First-principles data

SrSmCuTe3 (Cmcm) by r2SCAN+rVV10 (remark: 4f levels left out) => energy above hull 0.0 meV/atom, density 6.30 g/cm³, formation energy with spin-orbit coupling -1.409 eV/atom
HfIrMgRu (F4̄3m, no. 216) by r2SCAN meta-GGA => nearest neighbours (Hf–Ru) 2.74 Å, nearest neighbours (Mg–Ir) 2.74 Å, nearest neighbours (Mg–Ru) 2.74 Å
AgCo (R3̄m, no. 166), at 8 gigapascals by r2SCAN meta-GGA => computed band gap 0.00 eV
Ru(0001) on MoC(10−11) (tungsten carbide structure) by r2SCAN+rVV10 => work of separation 4.61 J/m², work of adhesion (at most twice the metal's surface energy) 4.61 J/m², contact angle 65.0 degrees, spacing 2.08 Å
CuInSeS (I212121), neutral S vacancy, S-rich by r2SCAN meta-GGA => unrelaxed formation energy 3.50 eV, change of net moment 0.0 μB
BCaLiO₃ (Pbca, no. 61) by r2SCAN meta-GGA => energy above hull 0.0 meV/atom, cohesive energy 5.94 eV/atom, density 2.85 g/cm³
SiTe₂ (P2₁/c, no. 14) by r2SCAN+rVV10 => mean Bader charge (Si) 0.87 e, mean Bader charge (Te) -0.43 e
CaP2S6 (C2/c) by r2SCAN meta-GGA => static dielectric constant 9.5
Ge₄Ir₄LaSr (Cmmm, no. 65) by HISS => computed band gap 0.00 eV
GeS₃Si (P2₁/c, no. 14), F_S, 4e site at (0.05, 0.66, 0.9), most favorable growth conditions for the defect by r2SCAN+rVV10 with HSE06 band edges (remark: further charges may be stable) => formation energy with Fermi level in mid gap 1.05 eV
Ca₂GaGe₃Ir₂ (Cm, no. 8) by r2SCAN meta-GGA => elastic constant (C46) 0.3 GPa
CePdIn (P-62m) by r2SCAN meta-GGA => states at the Fermi level per eV per atom of its element (Ce 5d) 0.90, states at the Fermi level per eV per atom of its element (Ce 4f) 1.27, states at the Fermi level per eV per atom of its element (Pd 4d) 0.17, states at the Fermi level per eV per atom of its element (In 5s) 0.040, states at the Fermi level per eV per atom of its element (In 5p) 0.81
Ba3Sr2In2 (R-3m) by r2SCAN meta-GGA => field gradient's asymmetry (In) 0.00
Mg3Be4ON4 (R-3m) by r2SCAN meta-GGA => shear modulus 172 GPa, Young's modulus 397 GPa
Cu (001) on a TiO₂ (101) (rutile type) substrate by r2SCAN+rVV10 with HSE06 band edges => electron barrier 0.42 eV
CdTe₂Zn (Pmm2, no. 25), +2% isotropic strain within the (001) plane by PET-OMat-S (machine-learned potential) => lowest optical phonon at the zone centre (negative if imaginary) 29.37 cm⁻¹
crystalline HfSc on amorphous HfSiO4 with 7 O/nm² between them by r2SCAN meta-GGA (remark: a learned potential made the glass) => work function of the parted electrode 3.306 eV, unrelaxed work of separation 2.070 J/m²
RaPbSn (P3m1) by HSE06 hybrid DFT => computed band gap 0.10 eV
BaBi₂Se₄ (Cmcm, no. 63) by r2SCAN+rVV10 => gap slope with pressure -23.5 meV/GPa, computed gap slope with log volume 1.22 eV, computed least direct gap slope with log volume 1.22 eV, hydrostatic bulk modulus 51.8 GPa
TiPt5Ga (P4/mmm) by r2SCAN meta-GGA => bulk modulus 217 GPa
Ca₂Pt₃RhSi₄ (P4̄m2, no. 115) by r2SCAN meta-GGA => volume 17.0 Å³/atom
RbHS (P21/m), -0.75% biaxial strain in the (010) plane by DFT (PBEsol) (remark: without LO-TO splitting) => highest zone-center phonon 2564 cm-1
Ni3Ir2Cu (Fddd), 193Ir Mössbauer spectrum by r2SCAN meta-GGA => isomer shift against Ir metal (Ir) 0.82 mm/s
FrKSe5 (Cm) by r2SCAN+rVV10 => energy above hull 30 meV/atom, density 4.84 g/cm³, formation energy with spin-orbit coupling -0.673 eV/atom